First-principles data

Q: What does r2SCAN+rVV10 give for amorphous Si92H8 at 2.391 g/cm³ (remark: a learned potential made the glass)?
A: The harmonic heat capacity (500 K) is 0.855 J/(g K) and the harmonic heat capacity (600 K) is 0.881 J/(g K).

Q: What does r2SCAN+rVV10 give for non-crystalline Sn0.79Zn0.21Ox (remark: a learned potential made the glass)?
A: The harmonic heat capacity (500 K) is 0.457 J/(g K) and the harmonic heat capacity (600 K) is 0.472 J/(g K).

Q: What does r2SCAN+rVV10 give for amorphous Si91B9 oxynitride with 85% N (remark: a learned potential made the glass)?
A: The harmonic heat capacity (100 K) is 0.166 J/(g K), the harmonic heat capacity (150 K) is 0.317 J/(g K), the harmonic heat capacity (200 K) is 0.460 J/(g K), the harmonic heat capacity (250 K) is 0.588 J/(g K), the harmonic heat capacity (300 K) is 0.697 J/(g K) and the harmonic heat capacity (400 K) is 0.863 J/(g K).

Q: What does r2SCAN give for amorphous Co70P18B12 (remark: a learned potential made the glass)?
A: The harmonic heat capacity (100 K) is 0.226 J/(g K), the harmonic heat capacity (150 K) is 0.325 J/(g K), the harmonic heat capacity (200 K) is 0.386 J/(g K), the harmonic heat capacity (250 K) is 0.424 J/(g K), the harmonic heat capacity (300 K) is 0.448 J/(g K) and the harmonic heat capacity (400 K) is 0.476 J/(g K).

Task: estimate the r2SCAN+rVV10 result for non-crystalline Ti0.38Nb0.29Si0.17Al0.16O2.065 (remark: a learned potential made the glass).
Answer: harmonic heat capacity (100 K) 0.228 J/(g K), harmonic heat capacity (150 K) 0.359 J/(g K), harmonic heat capacity (200 K) 0.464 J/(g K), harmonic heat capacity (250 K) 0.546 J/(g K), harmonic heat capacity (300 K) 0.609 J/(g K) and harmonic heat capacity (400 K) 0.696 J/(g K)

Task: estimate the r2SCAN+rVV10 result for non-crystalline Ge0.26Te0.49S0.25 (remark: a learned potential made the glass).
Answer: harmonic heat capacity (500 K) 0.272 J/(g K) and harmonic heat capacity (600 K) 0.274 J/(g K)

Q: What does r2SCAN+rVV10 give for amorphous Zr80Mg12Sr8 oxynitride with 6% N (remark: a learned potential made the glass)?
A: The harmonic heat capacity (100 K) is 0.182 J/(g K), the harmonic heat capacity (150 K) is 0.288 J/(g K), the harmonic heat capacity (200 K) is 0.370 J/(g K), the harmonic heat capacity (250 K) is 0.429 J/(g K), the harmonic heat capacity (300 K) is 0.472 J/(g K) and the harmonic heat capacity (400 K) is 0.525 J/(g K).

Task: estimate the r2SCAN+rVV10 result for non-crystalline Ge0.06Te0.77S0.17 (remark: a learned potential made the glass; the alloy has partly unmixed).
Answer: harmonic heat capacity (100 K) 0.180 J/(g K), harmonic heat capacity (150 K) 0.202 J/(g K), harmonic heat capacity (200 K) 0.212 J/(g K), harmonic heat capacity (250 K) 0.218 J/(g K), harmonic heat capacity (300 K) 0.222 J/(g K) and harmonic heat capacity (400 K) 0.225 J/(g K)